PdAu5Zn6 (space group Cmmm) by r²SCAN → ΔH_f -0.3 eV per atom